1. Cr5Ge3 [I4/mcm]: PET-OMATPES (a learned potential that was trained on r²SCAN), at its own relaxed structure and not DFT's volume of the unit cell (Z = 4) 446.4 Å³
2. SrSi4O9 [P321]: r²SCAN volume of the unit cell (Z = 3) 472.9 Å³
3. monoclinic N4 Si1 Sn2 [P2₁/m]: GGA-PBEsol volume of the unit cell (14 atoms) 201.7 Å³
4. Mn2FeSb [F-43m]: MACE-MPA-0 (machine-learned potential) volume of the unit cell 217.2 Å³, number of formula units Z 4, volume per atom 13.57 Å³
5. Ru3PtNi2 [P3m1]: vdW-DF volume of the unit cell 83.53 Å³, number of formula units Z 1
6. CFN [Imm2]: rVV10 volume of the unit cell (Z = 2) 93.80 Å³
7. Ba2Pt2Pd2As3 [I-4m2]: HSE volume of the unit cell (18 atoms) 395.6 Å³
8. orthorhombic calcium strontium zirconium oxide (CaSrZr₂O₆) [Amm2]: GGA-PBEsol volume of the unit cell 282.0 Å³, number of atoms in the cell 20
9. rhombohedral Cu-Sn compound Cu₄Sn [R-3m]: r²SCAN+rVV10 volume of the unit cell (hexagonal axes, 15 atoms) 199.7 Å³
10. cubic Ag1 Al1 F6 K1 Rb1 [F-43m]: DFT-LDA volume of the unit cell 564.6 Å³, number of atoms in the cell 40
11. KTiO₂F perovskite [P4/mmm]: r²SCAN volume of the unit cell 60.90 Å³, number of formula units Z 1, volume per atom 12.18 Å³
12. tetragonal Ti-Mo-Al compound Ti₅Mo₄Al [P4/mmm]: r²SCAN volume of the unit cell (Z = 1) 158.6 Å³, volume per atom 15.86 Å³
13. orthorhombic Hg1 O4 S1 [Pmn2₁]: PET-MAD-S 1.6+D3(BJ) (machine-learned potential) volume of the unit cell 151.1 Å³, number of atoms in the cell 12
14. hexagonal Ba-Pt-Bi compound BaPt₂Bi [P6₃/mmc]: r²SCAN volume of the unit cell (Z = 2) 218.9 Å³, volume per atom 27.36 Å³
15. monoclinic magnesium scandium niobium oxide (Mg₂ScNbO₆) [C2/m]: r²SCAN volume of the unit cell (20 atoms) 223.1 Å³
16. monoclinic lead tin selenide (Pb₃SnSe₄) [C2/m]: GGA-PBEsol volume of the unit cell 446.2 Å³, number of atoms in the cell 16
17. tetragonal hafnium cobalt phosphide (Hf₄CoP) [P4/mcc]: CHGNet 0.3.0 (machine-learned potential) volume of the unit cell (Z = 2) 218.2 Å³
18. tetragonal Ni-Ag-Pt compound NiAgPt₂ [P4/mmm]: GGA-PBE volume of the unit cell 60.00 Å³, number of atoms in the cell 4, volume per atom 15.00 Å³
19. monoclinic C2 Hg1 N2 S2 [C2/m]: rVV10 volume of the unit cell (Z = 2) 276.1 Å³
20. tetragonal As1 In2 S1 [P4/mmm]: r²SCAN volume of the unit cell (Z = 1) 89.44 Å³
21. YScAlN3 [Imm2]: GGA-PBE volume of the unit cell 141.2 Å³, number of atoms in the cell 12, volume per atom 11.76 Å³
22. orthorhombic Tb-Rh-Zn compound TbRhZn [Pnma]: GGA-PBE volume of the unit cell 229.8 Å³, number of atoms in the cell 12
23. Hg5S3Se2 [Cm]: GGA-PBEsol volume of the unit cell 535.6 Å³, number of formula units Z 2, volume per atom 26.78 Å³
24. hexagonal lanthanum ruthenium iodide (La₂Ru₂I) [P6₃/mmc]: PET-OMat-S (machine-learned potential) volume of the unit cell 291.3 Å³, number of formula units Z 2